formula & space group & functional & LuH$_2$S$_2$Cl–YH$_2$S$_2$Cl mixing energy (P21/m endmembers as reference) [meV atom⁻¹] \\
\hline
LuYH$_4$S$_4$Cl$_2$ & Pm & BEEF-vdW & 0.629 \\